First-principles data

With PET-MAD-S 1.6+D3(BJ) (machine-learned potential), we obtain for BaCaHgP2 (space group No. 36) a volume of the unit cell (Z = 4) of 515.4 Å³ and a volume per atom of 25.77 Å³.
With Stillinger-Weber (force field), we obtain for Cd2Hg2Te3S (space group P1) a volume of the unit cell (8 atoms) of 251.2 Å³.
With MACE-MPA-0 (machine-learned potential), we obtain for CuZn2Ge (space group P63/mmc) a volume of the unit cell of 125.0 Å³, a number of formula units Z of 2 and a volume per atom of 15.63 Å³.
With r2SCAN, we obtain for RbPt8Si8 (space group P422) a cell volume V of 322.1 Å³ and a number of atoms in the cell of 17.
With rVV10, we obtain for Bi2Sb4Se4Te5 (space group No. 8) a unit cell volume (Z = 2) of 965.6 Å³.
Calculations on MgAg3 (space group Cmmm) with PBE yield a unit cell volume (Z = 2) of 145.1 Å³ and a volume per atom of 18.14 Å³.
With r2SCAN+rVV10, we obtain for Cs6PtCl2 (space group No. 58) a unit-cell volume (18 atoms) of 1047 Å³.
Calculations on w-BAs with PET-MAD-S 1.6 (machine-learned potential) yield a unit-cell volume of 54.88 Å³, a number of formula units Z of 2 and a volume per atom of 13.72 Å³.
With PET-MAD-S 1.6 (machine-learned potential), we obtain for CaH2 (space group No. 225) a unit-cell volume of 156.2 Å³ and a number of atoms in the cell of 12.
Calculations on TiAgAl (space group P63/mmc) with TPSS yield a unit cell volume of 98.40 Å³, a number of atoms in the cell of 6 and a volume per atom of 16.40 Å³.
With r2SCAN, we obtain for CaAs2 (space group No. 62) a unit cell volume (Z = 4) of 277.7 Å³.
Calculations on LaMgPt (space group No. 189) with r2SCAN yield a volume of the conventional unit cell of 211.8 Å³, a number of formula units Z of 3 and a volume per atom of 23.53 Å³.
With r2SCAN, we obtain for Mg8Fe2O11 (space group P-3m1) a volume of the unit cell (21 atoms) of 210.6 Å³.
With PBE, we obtain for TlSbS2 (space group No. 11) a volume of the conventional unit cell of 220.8 Å³ and a number of formula units Z of 2.
Calculations on BeZnCdTe3 (space group No. 9) with SevenNet-l3i5 (machine-learned potential) yield a unit cell volume (Z = 4) of 703.7 Å³.
With LDA, we obtain for ScBN2 (space group No. 160) a conventional cell volume (hexagonal axes, 12 atoms) of 114.8 Å³.